Simulation summary

Task: estimate the HSE06 hybrid DFT result for PtRaBr₅Cl (Cm).
Answer: unit-cell volume (16 atoms) 531.0 Å³ and volume per atom 33.19 Å³

Q: What does r2SCAN meta-GGA give for Ta₅Ti₁₀C₁₂ (R3)?
A: The cell volume (hexagonal axes) is 918.5 Å³ and the number of atoms in the cell is 81.

Q: What does r2SCAN+D3(BJ)-ATM give for ScLuRb₂S₄ (P2/m)?
A: The unit cell volume (Z = 1) is 199.2 Å³.

Q: What does DFT (PBEsol) give for Pt₄Ta₃ (I4/mmm)?
A: The unit cell volume is 227.1 Å³ and the number of formula units Z is 2.

Q: What does DFT (PBEsol) give for NbTaCr₂C₄ (P2/m)?
A: The volume of the unit cell is 77.91 Å³, the number of atoms in the cell is 8 and the volume per atom is 9.739 Å³.

Q: What does SevenNet-0 (machine-learned potential) give for GaInNSb (P3m1) (remark: doubtful: it relaxed to a cell whose proportions differ from the given one's by over 8%)?
A: The conventional cell volume is 89.62 Å³ and the number of atoms in the cell is 4.

Task: estimate the r2SCAN meta-GGA result for cubic TiSrO₃ (Pm3̄m).
Answer: volume of the conventional unit cell 59.65 Å³ and number of atoms in the cell 5

Q: What does PBE+U give for Fe₅TlO₈ (C2/m)?
A: The volume of the conventional unit cell is 339.4 Å³ and the number of formula units Z is 2.

Q: What does r2SCAN meta-GGA give for MnAs₂ (Pnnm)?
A: The unit-cell volume (6 atoms) is 111.0 Å³.

Q: What does RPBE give for BiSbTeSe₂ (R3m) (remark: it relaxed far from the starting structure)?
A: The unit cell volume (hexagonal axes) is 577.4 Å³ and the number of formula units Z is 3.

Q: What does HSE12 give for NiPdRu₂Si₄ (Pm)?
A: The cell volume (8 atoms) is 105.5 Å³ and the volume per atom is 13.19 Å³.

Task: estimate the r2SCAN meta-GGA result for Cs2AgGeBr4Cl2 (I4/mmm).
Answer: unit cell volume (Z = 2) 616.6 Å³